compound; space group; functional; result
YPdAl; Pbcm; r2SCAN; "average QTAIM charge of Y 1.62 e; average QTAIM charge of Pd -2.25 e; average QTAIM charge of Al 0.63 e"
UScPo₃; Cmcm; r2SCAN+rVV10; "average QTAIM charge of U 1.59 e; average QTAIM charge of Sc 1.61 e; average QTAIM charge of Po -1.06 e"
NiCu; I41/amd; r2SCAN; "average QTAIM charge of Ni -0.02 e; average QTAIM charge of Cu 0.02 e"
YSc₃Ag₂; Pmc2₁; r2SCAN; "average QTAIM charge of Y 1.42 e; average QTAIM charge of Sc 1.34 e; average QTAIM charge of Ag -2.72 e"